Simulation summary

Formula	Space group	Functional	Conventional cell volume (28 atoms) [Å³]	Volume per atom [Å³]
orthorhombic NaFeSnO4	Pnma	r2SCAN+U	318.4	11.37